First-principles data

Task: estimate the DFT (PBEsol) result for TiCo₄Ge₆ [I4̄2m].
Answer: conventional cell volume (Z = 2) 312.1 Å³

Q: What does r2SCAN+rVV10 give for Rh₂OS₂ [P2/c]?
A: The unit cell volume (Z = 4) is 272.8 Å³.

Task: estimate the PET-OMAD-S (machine-learned potential) result for InGaS₂ [I4/mcm].
Answer: unit cell volume 354.3 Å³ and number of formula units Z 4

Q: What does SevenNet-l3i5 (machine-learned potential) give for ordered In₀.₇₅Al₀.₂₅ [I4/mmm] (remark: doubtful: it relaxed to a cell whose proportions differ from the given one's by over 8%)?
A: The unit cell volume (8 atoms) is 199.5 Å³.

Task: estimate the DFT (r2SCAN) result for cubic Laves phase LuAl2 [Fd-3m].
Answer: unit cell volume 456.7 Å³, number of formula units Z 8 and volume per atom 19.03 Å³

Task: estimate the DFT (PBE) result for NbGa₃ [I4/mmm].
Answer: unit cell volume (8 atoms) 128.7 Å³

Task: estimate the DFT (PBEsol) result for AuZn2Ag [P4/mmm].
Answer: unit cell volume 60.98 Å³, number of formula units Z 1 and volume per atom 15.25 Å³

Task: estimate the DFT (r2SCAN) result for Pt₄AlGa₃Ge₄ [P4̄3m].
Answer: cell volume V 211.4 Å³ and number of formula units Z 1

Task: estimate the r2SCAN+rVV10 result for SnBr2F2 [I4/mmm].
Answer: cell volume V (Z = 2) 257.1 Å³

Task: estimate the DFT (r2SCAN) result for BaNb₅O₈ [P4/m].
Answer: unit cell volume (14 atoms) 180.6 Å³

Q: What does DFT (PBEsol) give for ThPd₂Be₂ [I4/mmm]?
A: The cell volume V is 154.9 Å³ and the number of formula units Z is 2.

Task: estimate the DFT (r2SCAN) result for Sc₄MgC₂S [P6̄m2].
Answer: unit-cell volume 140.5 Å³, number of formula units Z 1 and volume per atom 17.56 Å³

Q: What does DFT (r2SCAN) give for Ti5Mn4 [C2/m]?
A: The unit-cell volume is 260.1 Å³, the number of formula units Z is 2 and the volume per atom is 14.45 Å³.

Task: estimate the AM05 result for RbPH [P1].
Answer: cell volume V (Z = 2) 174.7 Å³ and volume per atom 29.12 Å³

Q: What does DFT (r2SCAN) give for Ca₂Ir₂Al [C2/c]?
A: The unit cell volume is 416.8 Å³, the number of atoms in the cell is 20 and the volume per atom is 20.84 Å³.

Q: What does PET-OMAD-S (machine-learned potential) give for Ca₆AuMg [C2/m]?
A: The conventional cell volume is 530.8 Å³, the number of atoms in the cell is 16 and the volume per atom is 33.17 Å³.